{"compound": "K2V3O8", "space_group": "P4bm", "method": "r2SCAN+U", "volume of the unit cell (Z = 2) [Å³]": 415.5}
{"compound": "KAlTe2", "space_group": "I-42d", "method": "r²SCAN", "volume of the unit cell (Z = 4) [Å³]": 581.6}